First-principles data

Q: What does r2SCAN meta-GGA give for RuMnTiGe [I4̄m2]?
A: The shear modulus is 61 GPa and the Young's modulus is 164 GPa.

Q: What does DFT-LDA give for a neutral Ni vacancy (V(Ni)) (5-fold site) in HfNi₂Ge₂ [P4/nmm] (40-atom supercell, elemental reference states) (remark: doubtful: it includes the strain energy of another functional's geometry)?
A: The formation energy is 1.40 eV.

Task: estimate the r2SCAN meta-GGA result for Ta2PtGa3 [P63/mmc].
Answer: electrons per atom (filled shells, Ta 5d) 4.1, band centre from the Fermi level (filled shells, Ta 5d) -2.23 eV, electrons per atom (filled shells, Pt 5d) 8.9, band centre from the Fermi level (filled shells, Pt 5d) -4.52 eV, electrons per atom (filled shells, Ga 4s) 0.9 and band centre from the Fermi level (filled shells, Ga 4s) -8.23 eV

Task: estimate the LAK result for CsKGe2Sb2 [P3m1] (on the lattice of CsKGe2As2).
Answer: median energy of the optical transitions 3.625 eV

Task: estimate the r2SCAN meta-GGA result for Ga₃IrY₂ [P6₃/mmc].
Answer: electrons per atom (filled shells, Ga 4p) 2.3 and band centre from the Fermi level (filled shells, Ga 4p) -3.63 eV

Q: What does r2SCAN meta-GGA give for InPd₃La₂Si₄ [P4̄m2]?
A: The mean Bader charge (La) is 1.55 e, the mean Bader charge (Pd) is -1.05 e, the mean Bader charge (In) is 0.25 e and the mean Bader charge (Si) is -0.05 e.

Task: estimate the HSE06 + SOC result for electrons in SrBr₂ [Pnma].
Answer: highest power factor over relaxation time (300 K) 2.7 ×10¹⁰ W/(m K² s)

Task: estimate the TM result for Cu₂Au₃ [R3̄m] (fixed Pd₃Cu₂ cell) (remark: doubtful: the cell isn't fully relaxed).
Answer: density of states within about 0.2 eV of the Fermi level 0.281 states/eV per atom

Task: estimate the r2SCAN+D3(BJ) result for PtSnZrS₆ [P3m1] (shear strain of +0.75% between the [11̄00] and [0001] directions).
Answer: lowest optical phonon at the zone centre (negative if imaginary) 23.64 cm⁻¹

Q: What does r2SCAN meta-GGA give for Nb₃Zr [Cmcm]?
A: The nearest neighbours (Nb–Nb) is 2.80 Å and the nearest neighbours (Zr–Nb) is 2.95 Å.

Task: estimate the r2SCAN meta-GGA result for the (11̄0) facet of CuY₃O₆ [P1̄] (terminated by O over O and O, from the bulk band edges).
Answer: surface electron affinity 5.17 eV

Q: What does r2SCAN meta-GGA give for AlAg₃La₃ [C2/m]?
A: The states at the Fermi level per eV per atom of its element (La 5d) is 1.34, the states at the Fermi level per eV per atom of its element (La 4f) is 0.13, the states at the Fermi level per eV per atom of its element (Ag 4d) is 0.065 and the states at the Fermi level per eV per atom of its element (Al 3p) is 1.07.

Q: What does r2SCAN+rVV10 give for SrPbWO6 [P312]?
A: The volume is 14.9 Å³ per atom.

Task: estimate the PET-MAD-S 1.6 (machine-learned potential) result for Mg₃Cd₃Se₅Te [P3m1].
Answer: volume 28.7 Å³ per atom

Task: estimate the GGA-PBEsol result for ordered PbS₀.₅Te₀.₅ [I4̄2d].
Answer: volume 40.3 Å³ per atom

Task: estimate the r2SCAN meta-GGA result for SnAuTi₂ [P4/mmm].
Answer: theoretical band gap with spin-orbit coupling 0.00 eV

Q: What does r2SCAN+rVV10 give for Mg₂SiSe₄ [I4̄2m]?
A: The hole mass (in the ab plane) is 1.3 m_e and the hole mass (along c) is 2.3 m_e.

Task: estimate the r2SCAN meta-GGA result for Hf4CuIn [P4/mmm].
Answer: states at Fermi level with spin-orbit coupling 0.67 per eV per atom

Q: What does r2SCAN+rVV10 give for In₂SiTe [I4̄2d] (T/K = 600)?
A: The median free path (heat carriers) is 44 nm, the median speed (heat carriers) is 1.7 km/s and the median lifetime (heat carriers) is 24 ps.

Q: What does r2SCAN + SOC give for holes in MgAl2Si2 [P-3m1] (remark: The undoped crystal's own electrons and holes change the coefficient by 10 μV/K or more up to 10²¹ per cm³ at 300 K, up to 10²¹ at 600 K and up to 10²¹ at 900 K, and the second set's often at heavier doping and lower temperature too. Those values, of which some even have their sign reversed, hang on the overlap, and on giving electrons and holes the same relaxation time. r2SCAN can close a real gap. HSE06 gives these bands no gap)?
A: The Seebeck coefficient at 300 K (doping 1e+18 per cm³) is -16 μV/K, the Seebeck coefficient at 300 K (doping 1e+19 per cm³) is -15 μV/K, the Seebeck coefficient at 300 K (doping 1e+20 per cm³) is -13 μV/K and the Seebeck coefficient at 300 K (doping 1e+21 per cm³) is 15 μV/K.

Q: What does r2SCAN meta-GGA give for GaFe₅P [P4/mmm]?
A: The largest spin moment within a sphere is 2.61 μB.

Task: estimate the GGA-PBEsol result for a neutral W-on-Mo antisite (W(Mo)) in MoW₂N₃ [C2] (36-atom supercell, elemental reference states).
Answer: formation energy 0.51 eV

Q: What does r2SCAN meta-GGA give for Ti6In2Si [P-62m]?
A: The states at the Fermi level is 0.68 per eV per atom.

Q: What does r2SCAN meta-GGA give for BiAg₃Y₂S₆ [C2/m]?
A: The nearest neighbours (Ag–S) is 2.74 Å, the nearest neighbours (Y–S) is 2.75 Å and the nearest neighbours (Bi–S) is 2.81 Å.